According to DFT-LDA, Al3 Nb1 Ru3 Ti1 (#25) has a N(E) within ~0.2 eV of EF of 0.730 states/eV per atom.
At the DFT (r2SCAN) level, Ca2LaRuO6 (P21/c) shows a shortest Ru–O distance of 1.94 Å, a shortest Ca–O distance of 2.32 Å and a shortest La–O distance of 2.32 Å.
According to DFT (r2SCAN), Hf1 In3 (#139) has a Hf 5d PDOS per atom integrated over occupied states of 3.3, an occupied Hf 5d band centre relative to EF of -1.86 eV, an In 5s PDOS per atom integrated over occupied states of 1.0, an occupied In 5s band centre relative to EF of -5.68 eV, an In 5p PDOS per atom integrated over occupied states of 2.0 and an occupied In 5p band centre relative to EF of -3.51 eV.
According to GFN1-xTB (tight binding), c-boron arsenide (+2% biaxial strain in the (110) plane) has a lowest zone-center optical phonon frequency (negative if imaginary) of 659.5 cm-1.